Within r2SCAN, GaBeCuSe3 [Cm] (at 300 K) is found to have an intragranular κ_lat along the a axis (grain size 100 nm) of 3.8 W/(m·K), a b-axis lattice thermal conductivity of a single 100 nm grain of 6.0 W/(m·K) and an intragrain lattice thermal conductivity along c for a grain size of 100 nm of 3.5 W/(m·K).